DFT (r2SCAN) run on ScZrTaO6 [P4_2nm] finished: unit cell volume (18 atoms) = 220.3 Å³, volume per atom = 12.24 Å³
DFT (r2SCAN) run on MgAg2Ga8 [C2/m] finished: cell volume V (22 atoms) = 429.9 Å³
DFT-LDA run on Cu3Si [Cmmm] finished: volume of the unit cell (Z = 2) = 90.63 Å³
DFT (r2SCAN) run on NaLiSn4Cl10 [I422] finished: conventional cell volume = 842.4 Å³, number of formula units Z = 2, volume per atom = 26.32 Å³
MACE-MPA-0+D3(BJ) (machine-learned potential) run on WS2 [P6_3/mmc] finished: cell volume = 107.6 Å³, number of formula units Z = 2
DFT (r2SCAN) run on VNiIr6 [Fmmm] finished: volume of the conventional unit cell (Z = 4) = 435.8 Å³
SevenNet-l3i5+D3(BJ) (machine-learned potential) run on HfZrO4 [Cmmm] finished: unit-cell volume = 154.3 Å³, number of atoms in the cell = 12
vdW-DF run on LiNiO2 [P4/mmm] finished: unit cell volume = 33.80 Å³, number of atoms in the cell = 4
HSE06+D3(BJ) run on C16H12N8O2 [P-1] finished: unit cell volume = 367.1 Å³, number of atoms in the cell = 38
DFT (r2SCAN) run on Ba6IrPt [R-3] finished: unit cell volume (hexagonal axes, Z = 3) = 1172 Å³
DFT (r2SCAN) run on Th2Mn2Si2C [C2/m] finished: cell volume V = 252.7 Å³, number of formula units Z = 2
DFT (r2SCAN) run on TaAlB [Cmcm] finished: unit-cell volume (12 atoms) = 149.3 Å³